Computed values

1. Sr3As2O4Te2 (R-3m, No. 166): r²SCAN+D3(BJ) hole mass (harmonic mean over directions) 0.403 m_e
2. MgCd3SeTe3 (R3m, No. 160): DFT (LDA) hole mass (harmonic mean over directions) 0.197 m_e
3. K3Au2Br (P4/mmm): DFT-r2SCAN hole mass (harmonic mean over directions) 0.264 m_e
4. NaCdPS4 (I-4, No. 82): DFT (LDA) hole mass (harmonic mean over directions) 1.604 m_e
5. Pb2Zr3O8 (C2/m): mBJ hole mass (harmonic mean over directions) 0.899 m_e
6. Ga4PAs2Sb (P-4m2): r²SCAN+D3(BJ) hole mass (harmonic mean over directions) 0.132 m_e
7. Ag2Ga2SeSTe2 (P1): DFT-r2SCAN hole mass (harmonic mean over directions) 0.235 m_e
8. PtSSe (P63mc, No. 186), lattice fixed to that of HfSSe: DFT (LDA) hole mass (harmonic mean over directions) 1.361 m_e